With r2SCAN+rVV10, we obtain for the barium indium chromium telluride Ba2InCrTe5 (Cmc21, orthorhombic) a mean atoms-in-molecules (AIM) basin volume for Ba of 28.6 Å^3, a mean atoms-in-molecules (AIM) basin volume for In of 23.3 Å^3, a mean atoms-in-molecules (AIM) basin volume for Cr of 13.8 Å^3 and a mean atoms-in-molecules (AIM) basin volume for Te of 43.0 Å^3. With r2SCAN+rVV10, we obtain for C7H8AgN3O4 (P-1) a convex hull distance ΔE_hull of 460 meV/atom, an E_coh of 4.55 eV/atom and a theoretical density of 2.30 g/cm³. Calculations on Li(CF4)3(PF6) (P-1) with GW (G0W0@r2SCAN) yield a calculated electronic band gap of 14.03 eV. Calculations on the scandium hafnium tin carbide ScHfSnC (P63mc, hexagonal) with DFT-r2SCAN yield a free-carrier plasma energy without interband screening of 3.89 eV, a minimum unscreened ħω_p over polarizations of 1.42 eV, a lowest plasmon energy of 15.60 eV, a solar-weighted absorptance of an optically thick sample of 46 %, a luminous transmittance of a 10 nm thick film of 27 % and a width of the photon-energy range with hyperbolic dispersion of 0.06 eV. With DFT-r2SCAN, we obtain for the Y-Mg-Ag compound YMg2Ag2 (I4/mmm, tetragonal) an imaginary part of the interband dielectric function at 3 eV of 5.6 and an imaginary part of the interband dielectric function at 5 eV of 3.5. With DFT-r2SCAN, we obtain for the cerium iron germanide CeFeGe3 (I4mm, tetragonal) (-2% [001] uniaxial strain) a volume per atom of 17.8 Å³/atom. With DFT-r2SCAN, we obtain for SrB5O7F3 (Cmc21, orthorhombic) (at 300 kelvin) a median group velocity of heat-carrying phonons of 2.4 km s⁻¹. Calculations on Ca2(C2O4)Cl2·2H2O (C2/m) (at 300 K) with DFT-r2SCAN yield a lattice thermal conductivity (κl) along [100] of 4.8 W m⁻¹ K⁻¹, a lattice thermal conductivity along [010] of 2.9 W m⁻¹ K⁻¹ and a LTC along the c-axis of 3.2 W m⁻¹ K⁻¹.